DFT results

r2SCAN predicts that CsRbAu2SSe (Pm) has a volume of the conventional unit cell (6 atoms) of 224.5 Å³ and a volume per atom of 37.41 Å³.

r2SCAN+rVV10 gives KMgSnSbO6 (P-3) a volume of the conventional unit cell (20 atoms) of 266.2 Å³.

LDA gives GaScAg2SSe3 (No. 1) a volume of the conventional unit cell (Z = 1) of 190.8 Å³.

HSE06 predicts that NaAsTe2 (No. 15) has a volume of the conventional unit cell of 508.6 Å³, a number of formula units Z of 4 and a volume per atom of 31.79 Å³.